DFT results

Task: estimate the DFT (r2SCAN) result for IrRhY [Imma, No. 74].
Answer: unscreened Drude plasma energy 3.08 eV, position of the lowest plasmon resonance 10.22 eV, plasmonic figure of merit −ε′/ε″ at 633 nm 0.39, αs (opaque sample) 33 %, T_lum (film thickness 10 nm) 16 % and width of the photon-energy range with hyperbolic dispersion 0.00 eV

Task: estimate the r²SCAN shifted to the HSE06 gap result for K₃TmP₂O₈ [P2₁/m, No. 11].
Answer: n(0) 1.64, ion-clamped dielectric constant 2.68, refractive index at a wavelength of 589 nm 1.65, long-wavelength Δn 0.013, Δn at 589 nm 0.014 and Abbe coefficient 75

Q: What does DFT (r2SCAN) give for a (101)-oriented surface of double perovskite OsCuSr₂O₆ (terminated by Cu over O)?
A: The E_vac − EF is 3.96 eV.

Task: estimate the LMBJ result for scheelite strontium tungsten oxide [I4₁/a, No. 88].
Answer: computed minimum vertical band gap 5.673 eV

Q: What does r²SCAN+rVV10 give for C₁₀H₁₈N₂O₆Zn₂ [P2₁/c, No. 14]?
A: The Zn NQCC (absolute value) is 12.9 MHz and the highest-frequency Zn NQR line is 3.66 MHz.

Q: What does DFT (r2SCAN) give for YBaF₅ [C2/c, No. 15]?
A: The mh* normal to the bc plane is 0.44 m_0.

Q: What does B1WC give for cadmoselite (cadmium(II) selenide)?
A: The computed band gap is 1.48 eV.
As measured, it has a band gap of 1.75 eV (wurtzite, 298 K).

Task: estimate the r²SCAN+rVV10 result for C16H16Ag2F6N2O6S4 [P-1].
Answer: energy above the ground-state hull 287 meV atom⁻¹, E_coh 4.57 eV atom⁻¹ and theoretical density 2.31 g/cm^3

Task: estimate the DFT (r2SCAN) result for Co2Ga3 [P-3m1].
Answer: V/N 13.5 Å3/atom

Q: What does rVV10 give for CdPb₂I₆ [P-31m, No. 162]?
A: The lowest optical-branch frequency at the BZ center (negative for an imaginary mode) is 16.77 cm-1.

Q: What does DFT (r2SCAN) give for strontium dibromide (SrBr₂) [Pnma, No. 62]?
A: The computed band gap is 5.15 eV.

Task: estimate the hybrid DFT (HSE06) result for SnGe₂F₈ [C2/m, No. 12].
Answer: computed minimum direct band gap 4.79 eV, computed energy gap including spin-orbit interaction 4.68 eV and computed direct band gap with SOC 4.79 eV

Q: What does DFT (r2SCAN) give for Ba10Cu5O17 [P-1]?
A: The elastic stiffness C24 is 9.1 GPa, the elastic stiffness C25 is 4.6 GPa, the elastic stiffness C26 is 1.7 GPa, the elastic stiffness C34 is 6.7 GPa, the elastic stiffness C35 is -0.3 GPa and the elastic stiffness C36 is -5.1 GPa.

Q: What does r²SCAN+rVV10 give for Mg₂KRb₂Cl₇ [I4/mmm, No. 139]?
A: The effective mass of holes in the a–b plane is 4.0 m_0 and the c-axis hole effective mass is 17 m_0.

Q: What does DFT (r2SCAN) give for AuNiTi₂ [P4mm, No. 99]?
A: The formation energy from the elements is -0.38 eV atom⁻¹.

Q: What does DFT (r2SCAN) give for Zn₂Au₃Ta [P4/mmm, No. 123]?
A: The NN Au–Zn separation is 2.75 Å and the NN Ta–Au separation is 2.87 Å.

Task: estimate the DFT (r2SCAN) result for Pd₂Mg₃Sr₂ [C2/m, No. 12].
Answer: superconducting Tc (mu* = 0.10) 0.00 K and superconducting Tc (mu* = 0.16) 0.00 K

Q: What does DFT (r2SCAN) give for Pd₄MnSr₂Ge₃ [P-4m2, No. 115]?
A: The DOS at EF is 0.44 per eV per atom.

Q: What does TASK give for BiSrSbB₂O₇ [R3, No. 146]?
A: The CBM effective mass is 0.64 m_0.

Q: What does DFT (r2SCAN) give for Cu₄LaAs₂ [P4₂/mnm, No. 136]?
A: The bulk modulus B is 104 GPa.

Q: What does DFT (r2SCAN) give for FeMnS₃ [P2₁/m, No. 11]?
A: The elastic stiffness C11 is 97.8 GPa, the elastic stiffness C12 is 27.8 GPa, the elastic stiffness C13 is 33.8 GPa, the elastic stiffness C22 is 121 GPa, the elastic stiffness C23 is 29.0 GPa and the elastic stiffness C33 is 116 GPa.

Task: estimate the DFT-LDA result for a sheet of ZrSnTe4 [P2/m] (1 layer).
Answer: energy of cleavage 0.32 J/m2

Task: estimate the DFT (r2SCAN) result for 9R elemental lithium [R-3m, No. 166].
Answer: ε2^inter(0.5 eV) 0.51, ε2^inter(0.75 eV) 2.1, ε2^inter(1 eV) 4.1, ε2^inter(1.25 eV) 2.9, ε2^inter(1.5 eV) 1.9 and ε2^inter(2 eV) 0.79

Q: What does DFT (r2SCAN) give for CuPtSr₃ [P2₁/m, No. 11]?
A: The bulk modulus B is 26 GPa.